DFT results

r2SCAN shifted to the HSE06 gap gives AgHg₂GaF₈ (space group C2/m) a refractive index extrapolated to infinite wavelength of 1.69, a high-frequency dielectric constant of 2.84, an index of refraction at 589 nm of 1.81, a static electronic birefringence of 0.130, a Δn at 589 nm of 0.360 and a direct absorption edge (α = 1 μm⁻¹) of 2.04 eV. r2SCAN+rVV10 shifted to the HSE06 gap predicts that C₁₁H₈AuCl₂N (space group Cc) has a refractive index extrapolated to infinite wavelength of 1.99, a high-frequency dielectric constant of 3.98, an index of refraction at 589 nm of 2.09, a static electronic birefringence of 0.541, a Δn at 589 nm of 0.639 and an Abbe no. of 14. r2SCAN shifted to the HSE06 gap gives CaMg₂MoN₄ (space group Pmn2₁) a refractive index extrapolated to infinite wavelength of 2.28, a high-frequency dielectric constant of 5.21, an index of refraction at 589 nm of 2.38, a static electronic birefringence of 0.012, a Δn at 589 nm of 0.013 and an Abbe no. of 18. r2SCAN+U shifted to the HSE06 gap predicts that K3LiNiO4 (space group C2/c) has a refractive index extrapolated to infinite wavelength of 2.17, a high-frequency dielectric constant of 4.70, an index of refraction at 589 nm of 1.53, a static electronic birefringence of 0.517, a Δn at 589 nm of 0.687 and a direct absorption edge (α = 1 μm⁻¹) of 1.50 eV.